Computed values

Task: estimate the PBEsol result for monoclinic MgNa2S3SeZr (Pm).
Answer: volume of the unit cell 163.9 Å³ and number of atoms in the cell 8

Q: What does PBEsol give for hexagonal AlAs2Hf6 (P-62m)?
A: The volume of the unit cell (9 atoms) is 171.3 Å³.

Task: estimate the r²SCAN result for Ga5PSb4 (Imm2).
Answer: volume of the unit cell 538.3 Å³ and number of atoms in the cell 20

Q: What does r²SCAN give for orthorhombic Ca3GeO (Pnma)?
A: The volume of the unit cell (20 atoms) is 417.4 Å³.

Task: estimate the PET-OMat-S (machine-learned potential) result for monoclinic Ge5NiRu4 (C2/m).
Answer: volume of the unit cell (20 atoms) 277.6 Å³

Task: estimate the r²SCAN result for triclinic Ca2HfO10PbSi2 (P-1).
Answer: volume of the unit cell 205.8 Å³ and number of formula units Z 1

Task: estimate the r²SCAN result for orthorhombic LiN3Si2 (Cmc2_1).
Answer: volume of the unit cell 232.6 Å³ and number of formula units Z 4

Q: What does WC give for orthorhombic N4TiY3 (Cmmm)?
A: The volume of the unit cell is 206.6 Å³ and the number of atoms in the cell is 16.

Q: What does PBEsol give for cubic Na8O3S (Pm-3m)?
A: The volume of the unit cell is 195.9 Å³ and the number of formula units Z is 1.

Task: estimate the PET-MAD-S 1.6 (machine-learned potential) result for trigonal Br6CaLaNa (P312).
Answer: volume of the unit cell 303.4 Å³ and number of atoms in the cell 9

Q: What does r²SCAN give for tetragonal LaLi2O7Ta2 (I4/mmm)?
A: The volume of the unit cell is 287.5 Å³ and the number of formula units Z is 2.

Q: What does PBEsol give for hexagonal Pd3Pt (P-6m2)?
A: The volume of the unit cell (Z = 1) is 58.71 Å³.

Q: What does r²SCAN give for cubic N3OTi4 (Pm-3m)?
A: The volume of the unit cell is 76.08 Å³ and the number of atoms in the cell is 8.

Q: What does PBEsol give for tetragonal BePbS4Zn2 (I-42m)?
A: The volume of the unit cell (16 atoms) is 325.4 Å³.

Task: estimate the PBE result for monoclinic MoP3TaW (Cm).
Answer: volume of the unit cell (12 atoms) 180.4 Å³

Q: What does r2SCAN+rVV10 give for hexagonal Bi3Ti5Zn (P6_3/mcm)?
A: The volume of the unit cell is 336.4 Å³ and the number of formula units Z is 2.

Q: What does r²SCAN give for Zr4Co3Ni (Pmm2)?
A: The volume of the unit cell (8 atoms) is 131.0 Å³.

Q: What does r2SCAN+D4 give for trigonal GeSb4Te4 (P-3m1)?
A: The volume of the unit cell is 279.4 Å³ and the number of atoms in the cell is 9.

Task: estimate the r²SCAN result for cubic ScW2 (Fd-3m).
Answer: volume of the unit cell (Z = 8) 441.6 Å³ and volume per atom 18.40 Å³

Task: estimate the SCAN+rVV10 result for 1T-PtSe2 (P-3m1).
Answer: volume of the unit cell 64.24 Å³ and number of formula units Z 1

Q: What does rev-vdW-DF2 give for orthorhombic ReTe4W (Pmmn)?
A: The volume of the unit cell (12 atoms) is 309.6 Å³.

Task: estimate the r²SCAN result for tetragonal HfNi4Zn8 (I4/mmm).
Answer: volume of the unit cell (Z = 2) 343.2 Å³

Task: estimate the PBE result for rock-salt LuSe (Fm-3m).
Answer: volume of the unit cell 179.2 Å³ and number of formula units Z 4

Q: What does HSE06 give for BeZn2STe2 (P63mc)?
A: The volume of the unit cell (12 atoms) is 284.4 Å³.